1. antiperovskite La3InN [Pm-3m]: r2SCAN+rVV10 interband ε2 (0.5 eV) 1.1, interband ε2 (0.75 eV) 17, interband ε2 (1 eV) 19, interband ε2 (1.25 eV) 29, interband ε2 (1.5 eV) 37, interband ε2 (2 eV) 17
2. MgRuCuGa [Pmmm, #47]: DFT (r2SCAN) interband ε2 (0.5 eV) 27, interband ε2 (0.75 eV) 31, interband ε2 (1 eV) 26, interband ε2 (1.25 eV) 22, interband ε2 (1.5 eV) 16, interband ε2 (2 eV) 8.5
3. CaRhIn6 [P4/mmm]: DFT (r2SCAN) interband ε2 (0.5 eV) 65, interband ε2 (0.75 eV) 37, interband ε2 (1 eV) 29, interband ε2 (1.25 eV) 22, interband ε2 (1.5 eV) 18, interband ε2 (2 eV) 28
4. Sr2Zn4InGa3 [P-4m2]: DFT (r2SCAN) interband ε2 (3 eV) 16, interband ε2 (5 eV) 4.5
5. BaPdAuAl2 [P4/nmm]: DFT (r2SCAN) interband ε2 (0.5 eV) 57, interband ε2 (0.75 eV) 47, interband ε2 (1 eV) 48, interband ε2 (1.25 eV) 25, interband ε2 (1.5 eV) 22, interband ε2 (2 eV) 13
6. Y5Se6 [C2/m]: r2SCAN+rVV10 interband ε2 (3 eV) 1.5, interband ε2 (5 eV) 7.4
7. Sr2Zn2Ga3 [C2/m, #12]: DFT (r2SCAN) interband ε2 (3 eV) 10, interband ε2 (5 eV) 5.1
8. SrPd3AgIn [P-6m2, #187]: DFT (r2SCAN) interband ε2 (3 eV) 7.4, interband ε2 (5 eV) 4.0
9. Nb2Mo3 [I4/mmm, #139]: DFT (r2SCAN) interband ε2 (3 eV) 20, interband ε2 (5 eV) 20
10. CaAs2 [Cmcm, #63]: DFT (r2SCAN) interband ε2 (3 eV) 9.3, interband ε2 (5 eV) 7.3
11. WPd6Cu5 [Cmmm, #65]: DFT (r2SCAN) interband ε2 (3 eV) 15, interband ε2 (5 eV) 5.9
12. Zr4ZnGeC2 [P-6m2]: DFT (r2SCAN) interband ε2 (3 eV) 11, interband ε2 (5 eV) 7.8
13. SrAg6Si2 [P4/mmm]: DFT (r2SCAN) interband ε2 (3 eV) 7.4, interband ε2 (5 eV) 4.8
14. Sr2MgZn3In4 [P-4m2]: DFT (r2SCAN) interband ε2 (3 eV) 14, interband ε2 (5 eV) 3.9
15. BaTl4 [C2/m, #12]: DFT (r2SCAN) interband ε2 (3 eV) 11, interband ε2 (5 eV) 3.3
16. LaNi3PdB [P6/mmm, #191]: DFT (r2SCAN) interband ε2 (3 eV) 14, interband ε2 (5 eV) 7.5
17. HoNiSb2 [P4/nmm, #129]: DFT (r2SCAN) interband ε2 (0.5 eV) 99, interband ε2 (0.75 eV) 54, interband ε2 (1 eV) 30, interband ε2 (1.25 eV) 23, interband ε2 (1.5 eV) 14, interband ε2 (2 eV) 8.4
18. LaAu2Ge2 [I4/mmm]: DFT (r2SCAN) interband ε2 (0.5 eV) 23, interband ε2 (0.75 eV) 26, interband ε2 (1 eV) 33, interband ε2 (1.25 eV) 21, interband ε2 (1.5 eV) 17, interband ε2 (2 eV) 18
19. Sr2Au8Bi [C2/m, #12]: DFT (r2SCAN) interband ε2 (0.5 eV) 80, interband ε2 (0.75 eV) 62, interband ε2 (1 eV) 40, interband ε2 (1.25 eV) 30, interband ε2 (1.5 eV) 23, interband ε2 (2 eV) 16
20. Pd8Ga2Ge [Immm, #71]: DFT (r2SCAN) interband ε2 (3 eV) 10, interband ε2 (5 eV) 5.9
21. AuZr4N3 [P63/mmc]: DFT (r2SCAN) interband ε2 (3 eV) 5.3, interband ε2 (5 eV) 6.1
22. WRh6Sn [P4/mmm, #123]: DFT (r2SCAN) interband ε2 (3 eV) 22, interband ε2 (5 eV) 7.1
23. Ti4Co3Cu [Pmmm]: DFT (r2SCAN) interband ε2 (0.5 eV) 49, interband ε2 (0.75 eV) 38, interband ε2 (1 eV) 19, interband ε2 (1.25 eV) 15, interband ε2 (1.5 eV) 15, interband ε2 (2 eV) 16
24. CaCu2Sn2 [C2/m, #12]: DFT (r2SCAN) interband ε2 (0.5 eV) 19, interband ε2 (0.75 eV) 19, interband ε2 (1 eV) 18, interband ε2 (1.25 eV) 14, interband ε2 (1.5 eV) 14, interband ε2 (2 eV) 17